We ran optB88-vdW on Heusler ScPd$_2$In and found that its conventional cell volume (16 atoms) is 285.3 Å³.

When BaGa$_3$SbO$_5$ (P1) is calculated with DFT (r2SCAN), the conventional cell volume is 1297 Å³, the number of formula units Z is 8 and the volume per atom is 16.21 Å³.

When La$_2$Zn$_2$GeSn (Amm2) is calculated with HSE12s, the conventional cell volume (12 atoms) is 300.3 Å³ and the volume per atom is 25.03 Å³.

When Ge$_2$SiC$_2$ (R3m) is calculated with PET-MAD-S 1.6 (machine-learned potential), the conventional cell volume (hexagonal axes, 30 atoms) is 395.2 Å³.

When MgZn$_3$Ge$_4$As$_8$ (P1) is calculated with r2SCAN+rVV10, the conventional cell volume is 365.1 Å³ and the number of atoms in the cell is 16.

We ran DFT (r2SCAN) on HgPb$_2$I$_4$ (C2/m) and found that its conventional cell volume is 720.8 Å³ and its number of atoms in the cell is 14.

When Si$_4$C$_3$Ge (P3m1) is calculated with DFT (LDA), the conventional cell volume is 101.1 Å³, the number of formula units Z is 1 and the volume per atom is 12.64 Å³.

We ran r2SCAN+rVV10 on InSb (indium antimonide) and found that its conventional cell volume (Z = 4) is 278.2 Å³ and its volume per atom is 34.78 Å³.

We ran DFT (r2SCAN) on HgZnSeTe (Cc) and found that its conventional cell volume is 459.6 Å³, its number of atoms in the cell is 16 and its volume per atom is 28.73 Å³.

When Ca$_4$Ga$_8$SnGe$_3$ (I4/mmm) is calculated with DFT-PBEsol, the conventional cell volume is 640.7 Å³, the number of formula units Z is 2 and the volume per atom is 20.02 Å³.

When HgPb$_2$I$_2$Cl$_2$ (Cm) is calculated with DFT (r2SCAN), the conventional cell volume (14 atoms) is 553.2 Å³ and the volume per atom is 39.51 Å³.

When Sr$_3$BeN$_2$O (P4/mmm) is calculated with hybrid DFT (HSE06), the conventional cell volume (Z = 1) is 119.7 Å³.